First-principles data

Calculations on MgHf14N14Cl14 (R-3) with r2SCAN yield a cell volume V (hexagonal axes, 129 atoms) of 2245 Å³.